## monoclinic Sn4AuSb2 [C2/m, No. 12]
r²SCAN+rVV10 results
avg. Bader vol. (Au): 27.1 Å3
avg. Bader vol. (Sn): 26.8 Å3
avg. Bader vol. (Sb): 33.0 Å3

## monoclinic NdPr2Na3Se6 [C2/m, No. 12]
r²SCAN+rVV10 results
remark: 4f levels left out
ΔE_hull: 0.0 meV/atom
ρ_calc: 4.93 g/cm³

## amorphous Si0.53Al0.19Y0.18Zr0.1OxNy (N/(N+O) = 0.18)
r²SCAN with HSE06's shift results
remark: a learned potential made the glass
theoretical Tauc bandgap Eg: 4.80 eV
RI at 633 nm: 1.766

## monoclinic NaAgN2O6 [C2/c, No. 15]
DFT (r2SCAN) results
Vzz(Na): 0.42 ×10²¹ V/m²
(Vxx − Vyy)/Vzz at the Na site: 0.82
abs(CQ) for Na: 1.06 MHz
Na NQR frequency ν_NQR (highest line): 0.589 MHz
Vzz(Ag): -3.51 ×10²¹ V/m²
(Vxx − Vyy)/Vzz at the Ag site: 0.86

## Sc3AuO [Imma]
DFT (r2SCAN) results
ρ_calc: 6.95 g/cm³
energy relative to competing phases: -73 meV/atom
cohesive energy (E_coh): 5.46 eV per atom
DOS(EF): 0.24 per eV per atom

## LiCo2Si [Fm-3m]
hybrid DFT (HSE06) results
mean atomic volume: 10 Å3/atom

## tetragonal CrPbCs2Br6 [I4/mmm, No. 139]
r²SCAN+U+rVV10 results
closest Cr–Br contact distance: 2.53 Å
closest Pb–Br contact distance: 2.94 Å
closest Cs–Br contact distance: 3.94 Å

## monoclinic MoPaNa2O6 [C2/m, No. 12]
DFT (r2SCAN) results
mean atomic volume: 13 Å3/atom

## amorphous Si0.52La0.25Zr0.23O1.875
r²SCAN+rVV10 results
remark: a learned potential made the glass
average Born dynamical charge of lanthanum: 4.07 e
average Born dynamical charge of oxygen: -2.06 e
average Born dynamical charge of silicon: 3.35 e
average Born dynamical charge of zirconium: 4.73 e

## monoclinic CuLa2SiN4 [C2/m, No. 12]
DFT (r2SCAN) results
ρ_calc: 6.01 g/cm³
energy relative to competing phases: 160 meV/atom
cohesive energy (E_coh): 5.54 eV per atom

## monoclinic GaCa2GeP [P2_1/m, No. 11]
r²SCAN with spin–orbit coupling results
remark: The undoped crystal's own electrons and holes change the coefficient by 10 μV/K or more up to 10¹⁹ per cm³ at 300 K, up to 10¹⁹ at 600 K and up to 10²⁰ at 900 K, and the second set's often at heavier doping and lower temperature too. Those values hang on the gap, and on giving electrons and holes the same relaxation time. r2SCAN usually makes a gap too narrow. HSE06 gives these bands a gap of 0.34 eV
undoped electrical conductivity over relaxation time along the best-conducting direction at room temperature: 1.4 ×10¹⁸ per Ω m s
undoped electrical conductivity over relaxation time along the best-conducting direction at 600 K: 7.6 ×10¹⁸ per Ω m s
undoped electrical conductivity over relaxation time along the best-conducting direction at 900 K: 17 ×10¹⁸ per Ω m s
σ2/τ (undoped, 300 K): 0.29 ×10¹⁸ per Ω m s
σ2/τ (undoped, 600 K): 1.4 ×10¹⁸ per Ω m s
σ2/τ (undoped, 900 K): 2.8 ×10¹⁸ per Ω m s

## triclinic Ni2CuTeO6 [P1, No. 1]
r²SCAN+U results
Weiss temperature: -66 K

## tetragonal Hg2SeTe [I-42d, No. 122], lattice fixed to that of Cd2SeTe
DFT (r2SCAN) results
lowest optical phonon frequency at Γ (imaginary shown as negative): 10.96 1/cm

## cubic Rh6Hf2C [Fm-3m, No. 225]
DFT (r2SCAN) results
remark: without LO-TO splitting
highest Γ-point phonon frequency: 576 1/cm

## Ta3Ti3N4 [P4mm]
PET-OMat-S (machine-learned potential) results
lowest optical phonon frequency at Γ (imaginary shown as negative): 61.92 1/cm

## TlV2S4 [Imm2]
r²SCAN shifted to the HSE06 gap results
RI (long-wavelength limit): 3.55
ε_inf: 12.6
real part of the complex refractive index at 589 nm: 3.33
static electronic birefringence: 0.615
Δn at 589 nm: 0.703
direct absorption onset at α = 1 μm⁻¹: 1.13 eV

## orthorhombic Hf2N [Pnnm, No. 58]
hybrid DFT (HSE06) results
mean atomic volume: 15 Å3/atom

## orthorhombic IrFe2 [Cmcm, No. 63]
DFT (r2SCAN) results
μ_0M_s: 2.09 T
spin polarisation at the Fermi level: -31 %

## trigonal Cd3SeTe2 [P-3m1, No. 164]
r²SCAN+rVV10 results
remark: doubtful: two programs disagree under rev-vdW-DF2
mean atomic volume: 26 Å3/atom

## Sm3SbO3 [C2/m], at 600 K
DFT (r2SCAN) results
median heat-carrier MFP: 11 nm
median phonon group velocity (heat-carrying modes): 2.2 km/s
median relaxation time τ of the heat carriers: 4.8 ps

## monoclinic Fe4Bi3LaO12 [Pm, No. 6]
r²SCAN+U results
ΔE to next VB (same spin): 0.14 eV

## hexagonal Hg2Ba [P6/mmm, No. 191]
DFT (r2SCAN) results
width of the hyperbolic frequency range: 0.00 eV
avg. Im ε_inter for λ from 800 to 2500 nm: 29

## cubic AlCr4Hf [F-43m, No. 216]
DFT (r2SCAN) results
Re(ε) at 633 nm: 6.0
ε2 at 633 nm: 24

## orthorhombic BeHgSe2 [Pna2_1, No. 33], Se-on-Hg antisite defect
DD-RSH-CAM results
(2+/+) level relative to the valence band maximum: 0.24 eV
(2+/+) level's depth below the conduction band minimum: 2.00 eV
(+/0) level relative to the valence band maximum: 0.55 eV
donor ionization energy (+/0): 1.69 eV
(0/2-) level relative to the valence band maximum: 1.61 eV
(0/2-) level's depth below the conduction band minimum: 0.63 eV

## orthorhombic Bi3Rh [Pnma, No. 62]
r²SCAN+rVV10 results
imaginary part of the dielectric constant due to interband transitions at 3 eV: 20
imaginary part of the dielectric constant due to interband transitions at 5 eV: 6.8

## TiO2-II [Pbcn], Ti vacancy
r²SCAN with HSE06 band edges results
no. of unpaired electrons for defect charge +2: 0.00
no. of unpaired electrons for defect charge +1: 1
no. of unpaired electrons for defect charge -4: 0.00

## PdTl [P63/mmc], (10-10) surface
DFT (r2SCAN) results
work function: 3.8 eV

## monoclinic ThPb3Na2S6 [C2/m, No. 12]
r²SCAN+rVV10 shifted to the HSE06 gap results
theoretical absorption onset relative to the band gap: 0.45 eV
direct absorption onset at α = 10 μm⁻¹: 3.43 eV
coefficient of direct absorption for 589 nm light: 0.00 per μm
ideal solar cell efficiency η (thickness L = 0.5 μm, direct absorption): 4.8 %

## CsLa2CuSe4 [Cmcm], neutral Se vacancy
r²SCAN+rVV10 results
ΔM_tot per vacancy: 0.00 μB

## YTa3O9 [P21/m], electrons
r²SCAN with spin–orbit coupling results
(S²σ/τ)_max at room temperature: 9.9 ×10¹⁰ W/(m K² s)
(S²σ/τ)_max at T = 600 K: 21 ×10¹⁰ W/(m K² s)
(S²σ/τ)_max at T = 900 K: 27 ×10¹⁰ W/(m K² s)

## layered antiperovskite Li7O2Br3 [I4/mmm]
WC results
enthalpy of formation: -1.8 eV per atom

## orthorhombic InBaP(100) [Pnma, No. 62], terminated by In over In and, on the other side, terminated by Ba over P
r²SCAN+rVV10 results
average surface energy of the two slab faces: 0.78 J/m^2
average of the principal surface stresses (mean of both faces, tension positive): 0.9 N/m